First-principles data

Crystal & Space group & Theory & Result \\
\hline
C5H4BaN2O5 & P-1 & r²SCAN+rVV10 & electron effective mass m_e* at 10° from a 6.1 m0; m_e* at 7° from b 19 m0; electron effective mass at 4° from the normal to the ab plane 45 m0 \\
YRuZn & Imma & r2SCAN meta-GGA & energy width ΔE of the hyperbolic window 0.00 eV; average interband dielectric loss factor ε″ over the 800–2500 nm band 36 \\